1. orthorhombic Cu3 La2 Zn2 in Cmcm, #63: DFT-r2SCAN CIE L* 82, CIE a* 0.00, CIELAB b* 6, C* (CIELAB color) 6
2. tetragonal Ag2 Al2 Sr1 in I4/mmm, #139: DFT-r2SCAN CIE L* 88, CIE a* -3, CIELAB b* 10, C* (CIELAB color) 10
3. monoclinic Ca2 Ir1 Sb2 in C2/m, #12: r²SCAN+rVV10 CIE L* 69, CIE a* -2, CIELAB b* -2, C* (CIELAB color) 3
4. orthorhombic Fe1 Ga1 Ta1 in Imma, #74: DFT-r2SCAN CIE L* 77, CIE a* 2, CIELAB b* 3, C* (CIELAB color) 3
5. Ba4MgAg3 in Pmm2: DFT-r2SCAN CIE L* 79, CIE a* 1, CIELAB b* 9, C* (CIELAB color) 9
6. Sr4Zn2In in R-3m: DFT-r2SCAN CIE L* 82, CIE a* 0.00, CIELAB b* 4, C* (CIELAB color) 4
7. orthorhombic P1 Pd2 Sn1 in Pnma, #62: DFT-r2SCAN CIE L* 83, CIE a* 0.00, CIELAB b* 4, C* (CIELAB color) 4
8. rhombohedral C3 In2 Zr5 in R3̄m, #166: DFT-r2SCAN CIE L* 75, CIE a* -1, CIELAB b* 3, C* (CIELAB color) 3